Crystal  Space group  Functional  Ideal polarisation reversal field [MV/cm]
CsF$_7$Sb$_2$  Fmm2, orthorhombic  a switching path (energies and Berry phases in r²SCAN)  33.5